First-principles data

Within r2SCAN meta-GGA, monoclinic Cu3Pd2Pt2 [C2/m] is found to have a mean Bader effective charge QB of Pd of -0.02 e, a mean Bader effective charge QB of Pt of -0.43 e and a mean Bader effective charge QB of Cu of 0.31 e.
tetragonal Cs4S4Sn [P4_2/nmc] was studied in r²SCAN+rVV10 shifted to the HSE06 gap, where its refractive index perpendicular to the c axis at 589 nm equals 1.99 and its refractive index along the c axis at 589 nm equals 1.98.
Within r2SCAN meta-GGA, cubic CrGaMnPt [F-43m] is found to have an atomic volume of 14.4 Å³/atom.
Within HSE06 hybrid DFT, monoclinic Bi4O11V2 [P2_1/c] is found to have a calculated lowest direct bandgap of 3.57 eV, a calculated Eg (with SOC) of 3.44 eV and a calculated minimum vertical band gap in the presence of SOC of 3.46 eV.
Within HSE06 + SOC, p-type carriers in triclinic Hf3O12Sr4Zr [P-1] is found to have a maximum S²σ/τ at room temperature of 30 ×10¹⁰ W/(m K² s) and a maximum S²σ/τ at 600 K of 44 ×10¹⁰ W/(m K² s).
Within HSE06 hybrid DFT, trigonal BaCaO8Tc2 [P-3m1] is found to have a maximum magnitude of the atomic-sphere moment μ(Tc) of 0.42 Bohr magnetons.
rhombohedral K3Sc3Se8U [R-3m] was studied in HSE06 hybrid DFT, where its calculated lowest direct bandgap equals 2.08 eV.
Within r²SCAN+rVV10, tetragonal MoTa2 [I4/mmm] is found to have an atomic volume of 17.0 Å³/atom.